{"compound": "Sr2LuWO6", "space_group": "No. 12", "method": "r2SCAN+U", "net magnetic moment [μB per formula unit]": 0.00}
{"compound": "Cs2AlVTe4", "space_group": "C2", "method": "PBEsol+SOC", "remark": "another spin order may be lower", "total magnetic moment [μB per formula unit]": 2.01}